Computed values

Task: estimate the HSE06 result for CoIn2 (Fm-3m) (remark: doubtful: a missing or small moment may come from starting with too little spin, or none).
Answer: conventional cell volume (Z = 4) 230.8 Å³

Task: estimate the PET-OMat-S (machine-learned potential) result for AgBr3Cu2 (I-4m2).
Answer: unit cell volume (12 atoms) 307.2 Å³

Q: What does PET-OMAD-S (machine-learned potential) give for MgPd3 (Fmmm)?
A: The volume of the unit cell is 239.1 Å³, the number of formula units Z is 4 and the volume per atom is 14.94 Å³.

Task: estimate the GGA-PBEsol result for KNO3 (R3m).
Answer: cell volume (hexagonal axes) 228.3 Å³ and number of formula units Z 3

Task: estimate the MACE-MPA-0 (machine-learned potential) result for CeCuOS (P4/nmm).
Answer: unit cell volume 131.1 Å³ and number of formula units Z 2

Q: What does r²SCAN give for C2CaLiN (P1)?
A: The conventional cell volume (5 atoms) is 62.60 Å³.

Q: What does PET-OMAD-S (machine-learned potential) give for In5AlAs4Sb2 (P3m1)?
A: The volume of the conventional unit cell is 351.9 Å³ and the number of formula units Z is 1.

Q: What does GGA-PBEsol give for NbMoW5 (Cm)?
A: The unit cell volume (Z = 2) is 222.1 Å³.